crystal, space group, theory, result
YZn₃Sb₃, P6₃/mmc, r2SCAN+rVV10 shifted to the HSE06 gap, theoretical onset above band gap 0.80 eV; onset of direct absorption at 10 per μm 1.51 eV; direct absorption at 589 nm 35 per μm; efficiency of an ideal solar cell 0.5 μm thick by direct absorption 2.0 %
LiSr₂ScB₄O₁₀, P2₁/c, r2SCAN shifted to the HSE06 gap, onset of direct absorption at 1 per μm 7.02 eV; theoretical onset above band gap 0.26 eV; onset of direct absorption at 10 per μm 7.28 eV; direct absorption at 589 nm 0.00 per μm; efficiency of an ideal solar cell 0.5 μm thick by direct absorption 0.0 %